Calculated properties

Ge₂N₂O (#36), -0.75% axial strain in the [100] direction
functional: HSE06+BSE
589 nm refractive index with excitonic contributions included: 2.083
experiment: Ge2N2O (phase not stated): refractive index 1.8 (film, GeO2 layer nitrided by long ammonia anneal)

CaH₄C₄O₆ (#20)
functional: DFT-r2SCAN
effective mass of electrons: 3.80 mₑ

SnSiC₄As₈ (#215)
functional: PET-OMat-S (machine-learned potential)
enthalpy of formation: 1.57 eV atom⁻¹

Sn₃Pd₄LaBa₂ (#115)
functional: DFT-r2SCAN
Ba 5d partial density of states at the Fermi level per eV per Ba atom: 0.56
La 5d partial density of states at the Fermi level per eV per La atom: 0.64
La 4f partial density of states at the Fermi level per eV per La atom: 0.077
Pd 4d partial density of states at the Fermi level per eV per Pd atom: 0.22
Sn 5s partial density of states at the Fermi level per eV per Sn atom: 0.037
Sn 5p partial density of states at the Fermi level per eV per Sn atom: 0.67

Ti4AgN2 (Cmcm)
functional: DFT-r2SCAN
colour parameter L*: 77
CIE 1976 a* coordinate: 2
b*: 2
C*: 3

Rh/GaP(110) contact
functional: r²SCAN with HSE06 band edges
remark: this method failed a lab check: a barrier's change between two contacts on one III–V crystal; this method failed a lab check: a barrier's change between two nitrides or other such compounds on Si or Ge
n-type barrier height: 1.35 eV
p-type barrier height: 0.88 eV

LiSiBO4 (I-4)
functional: DFT-r2SCAN
energy above the hull (EAH): 0.0 meV/atom
cohesive energy (E_coh): 6.17 eV atom⁻¹
ρ: 2.77 g/cm3

La2Ag12Al5 (R-3m)
functional: DFT-r2SCAN
zz component of the La electric-field-gradient tensor in its principal axis system: 3.25 ×10²¹ V/m²
La-site field-gradient asymmetry parameter: 0.00
absolute value of the nuclear quadrupole coupling constant of lanthanum: 16.2 MHz
highest pure quadrupole resonance frequency of lanthanum: 3.47 MHz

WFeO₃F₂ (#63)
functional: r²SCAN+U shifted to the HSE06 gap
na(589 nm): 2.03
b-axis refractive index at 589 nm: 1.95
index of refraction along c at a wavelength of 589 nm: 2.05

AgZn5Al2 (Pbam)
functional: DFT-r2SCAN
electronic density of states at the Fermi level N(EF): 0.29 per eV per atom

FeNiRh6 (P4/mmm)
functional: DFT-r2SCAN
colour parameter L*: 90
CIE 1976 a* coordinate: 0.00
b*: 1
C*: 1

tetragonal SrMoO₄(001)/trigonal SrMg₂As₂(0001) junction
functional: r²SCAN+rVV10 with HSE06 band edges
valence-band edge of SrMoO₄ above that of SrMg₂As₂: -4.14 eV
conduction-band edge of SrMoO₄ above that of SrMg₂As₂: -0.82 eV

Ir₂MgLa₃ (#72)
functional: DFT-r2SCAN
colour parameter L*: 70
CIE 1976 a* coordinate: 6
b*: 4
C*: 8

GaSr₃PO₃ (#194)
functional: r²SCAN+D4
effective mass of electrons: 0.24 mₑ

clinoenstatite-type MgGeO₃, electrons in the conduction band
functional: HSE06 with spin–orbit coupling
absolute Seebeck coefficient S(T = 300 K) at doping level N = 1e+18 cm⁻³: -368 μV/K
absolute Seebeck coefficient S(T = 300 K) at doping level N = 1e+19 cm⁻³: -181 μV/K
absolute Seebeck coefficient S(T = 300 K) at doping level N = 1e+20 cm⁻³: -53 μV/K

Zr₂HfLu (#65)
functional: WC
density of electronic states g(E) within roughly 0.2 eV on either side of the Fermi level: 1.408 states/eV per atom
Fermi-surface average of vF: 3.901 10⁵ m/s